Simulation summary

compound; theory; remark; result
Yb on AlGaAs2(001); r2SCAN with HSE06 band edges; "this method failed a lab check: a barrier's change between two contacts on one III–V crystal; this method failed a lab check: a barrier's change between two nitrides or other such compounds on Si or Ge"; "Schottky barrier to the conduction band 0.14 eV; Schottky barrier to the valence band 1.60 eV"
Nb3In on AlGaN2(10-10); r2SCAN with HSE06 band edges; this method failed its lab check; "Schottky barrier to the conduction band 1.85 eV; Schottky barrier to the valence band 2.33 eV"
Ni(001) bonded to β-YF3-type YF3(111); r2SCAN+rVV10 with HSE06 band edges; -; Schottky barrier to the conduction band 3.97 eV
1L-GeSe in contact with Td-WTe2; r2SCAN+rVV10 with HSE06 band edges; this method failed a lab check: a barrier's change between two contacts, against spectra; "Schottky barrier to the conduction band 1.43 eV; Schottky barrier to the valence band 0.444 eV"